Computed values

Q: What does HSE06 hybrid DFT give for InAlPAs [R3m] (+0.5% biaxial strain in the (0001) plane)?
A: The theoretical smallest direct gap is 2.028 eV.

Q: What does DFT-LDA give for C₇H₃ClN₂O₂ [P1̄, triclinic] (under biaxial strain of +1.5% in the (001) plane)?
A: The theoretical smallest direct gap is 2.585 eV.

Q: What does HISS+SOC give for Cd1 Cu2 S1 Sn1 Te3 [Cm, monoclinic] (at 0.5 GPa)?
A: The theoretical smallest direct gap is 1.070 eV.

Q: What does DD-r2SCANH give for Mg3 O4 Zn1 [C2/m, monoclinic]?
A: The theoretical smallest direct gap is 7.153 eV.

Task: estimate the PBE0 result for Hf1 Pt1 Si1 [F4̄3m, cubic] (ε_[001] = -2%, uniaxial).
Answer: theoretical smallest direct gap 3.586 eV

Task: estimate the DFT-LDA result for As3 B1 Ga2 [Imm2, orthorhombic].
Answer: theoretical smallest direct gap 0.769 eV

Task: estimate the vdW-DF2 result for Ag5 Cl4 F1 [I4/mmm, tetragonal] (under biaxial strain of +2.4% in the (001) plane, other dimensions fixed).
Answer: theoretical smallest direct gap 1.339 eV

Task: estimate the r2SCAN+rVV10 result for a (010)-oriented surface of As1 In4 N1 P2 [Cm, monoclinic] (d_slab = 4.0 Å).
Answer: theoretical smallest direct gap 2.064 eV

Q: What does HSEsol give for As2 Ba1 Hf1 O8 [C2/m, monoclinic]?
A: The theoretical smallest direct gap is 6.071 eV.

Task: estimate the HSE06 hybrid DFT result for Mg1 S2 Sn1 [P6₃mc, hexagonal].
Answer: theoretical smallest direct gap 2.437 eV

Task: estimate the HSE06 hybrid DFT result for InGaAlSb3 [Pmm2].
Answer: theoretical smallest direct gap 0.898 eV

As measured, unstrained Ga0.5In0.5P (alloy, F-43m) has a band gap of 1.98 eV.
Task: estimate the DFT-LDA result for CuAu-ordered InGaP2 [P-4m2] (on the lattice of InAlP2).
Answer: theoretical smallest direct gap 0.673 eV